Hf2MoCo3 (P63/mmc) by r²SCAN → unit cell volume 177.0 Å³, number of atoms in the cell 12
Fe3Ni17Ge4 (P-62m) by r²SCAN → unit-cell volume (24 atoms) 266.2 Å³, volume per atom 11.09 Å³
Lu<sub>2</sub>YAlO<sub>6</sub> (I4/m, No. 87) by MACE-MPA-0 (machine-learned potential) → volume of the unit cell 242.7 Å³, number of atoms in the cell 20
RhSn (P6<sub>3</sub>/mmc, No. 194) by r²SCAN → volume of the unit cell (4 atoms) 76.02 Å³, volume per atom 19.00 Å³
Ca2As (R-3m) by optB86b-vdW → cell volume V (hexagonal axes, Z = 3) 315.1 Å³
Rb<sub>2</sub>KMoO<sub>4</sub> (C2, No. 5) by r2SCAN+U → conventional cell volume 324.6 Å³, number of atoms in the cell 16
Ca3CdO4 (P2/c) by r²SCAN → cell volume V 216.6 Å³, number of formula units Z 2
Ta<sub>5</sub>Ru<sub>3</sub> (P4/mmm, No. 123) by PBEsol → cell volume 128.3 Å³, number of atoms in the cell 8
CsIn<sub>2</sub>Bi<sub>2</sub> (I4/mmm, No. 139) by r2SCAN+rVV10 → unit cell volume (Z = 2) 379.9 Å³
In6Te2Se3S (Cm) by MACE-MPA-0+D3(BJ) (machine-learned potential) → volume of the unit cell 754.3 Å³, number of formula units Z 2, volume per atom 31.43 Å³
Sr<sub>3</sub>PBr<sub>3</sub> (Pm-3m, No. 221) by HSE06 → volume of the conventional unit cell 238.8 Å³, number of formula units Z 1
zinc-blende GaP (F-43m) by r²SCAN → unit cell volume 164.4 Å³, number of formula units Z 4
BiSCl (P3m1, No. 156) by r2SCAN+rVV10 → volume of the conventional unit cell (Z = 1) 84.18 Å³
Tl<sub>2</sub>Te<sub>3</sub> (Cc, No. 9) by r2SCAN+rVV10 → unit cell volume (20 atoms) 698.0 Å³
Ba<sub>2</sub>Ca<sub>8</sub>ZnCd (I4/mmm, No. 139) by r2SCAN+SOC → unit-cell volume 968.0 Å³, number of formula units Z 2
Ge<sub>2</sub>SbAuTe<sub>5</sub> (P3m1, No. 156) by PBEsol → unit cell volume (Z = 1) 237.8 Å³
MnFe<sub>2</sub> (C2/m, No. 12) by PBEsol (remark: doubtful) → unit cell volume (6 atoms) 62.10 Å³
ZrAu2 (I4/mmm) by PBEsol → conventional cell volume (6 atoms) 109.5 Å³
MgZn<sub>4</sub>O<sub>5</sub> (I4/m, No. 87) by r2SCAN+rVV10 → unit-cell volume 191.0 Å³, number of formula units Z 2, volume per atom 9.550 Å³
LiBaBi (P6<sub>3</sub>/mmc, No. 194) by SevenNet-0 (machine-learned potential) → cell volume V 202.7 Å³, number of atoms in the cell 6, volume per atom 33.78 Å³
MoNi<sub>3</sub>Co<sub>2</sub> (P-6m2, No. 187) by MACE-MPA-0 (machine-learned potential) → unit cell volume (6 atoms) 71.00 Å³
LiSnNO (R3m) by r²SCAN → volume of the conventional unit cell (hexagonal axes) 158.2 Å³, number of atoms in the cell 12
K<sub>2</sub>NaGaCl<sub>6</sub> (Fm-3m, No. 225) by PBEsol (remark: doubtful) → cell volume 1017 Å³, number of formula units Z 4
Ag<sub>8</sub>SiGe<sub>3</sub>S<sub>12</sub> (P1, No. 1) by SevenNet-l3i5+D3(BJ) (machine-learned potential) → cell volume 505.4 Å³, number of formula units Z 1
CuAu-ordered AlGaAs2 (P-4m2) by PBEsol → cell volume (4 atoms) 91.26 Å³, volume per atom 22.82 Å³
Mn<sub>3</sub>Co<sub>4</sub>Ge (R-3m, No. 166) by r²SCAN → cell volume (hexagonal axes, Z = 3) 275.5 Å³
RaSnF6 (R-3, rhombohedral) by PBEsol → volume of the unit cell (hexagonal axes) 367.7 Å³, number of atoms in the cell 24
Nb<sub>2</sub>Ge (I4/mmm, No. 139) by MS0 → unit cell volume (Z = 2) 101.1 Å³
CrPd (P4/mmm, No. 123) by PET-OMat-S (machine-learned potential) → conventional cell volume (Z = 1) 27.00 Å³
Mg<sub>2</sub>HfO<sub>4</sub> (C2/m, No. 12) by SevenNet-0 (machine-learned potential) → unit cell volume 183.7 Å³, number of formula units Z 2
Y<sub>3</sub>Sc<sub>2</sub>AlN<sub>6</sub> (P3m1, No. 156) by PET-OMat-S (machine-learned potential) → unit-cell volume 151.1 Å³, number of formula units Z 1
rhombohedral perovskite LaAlO<sub>3</sub> by PBEsol → volume of the conventional unit cell (hexagonal axes, Z = 6) 323.7 Å³